Bi1 Br4 O4 Pr3 in No. 99 by r²SCAN (remark: 4f moments left out) → total spin moment 0.00 μB per formula unit
In2 Pt3 S2 in No. 166 by r²SCAN → total spin moment 0.00 μB per formula unit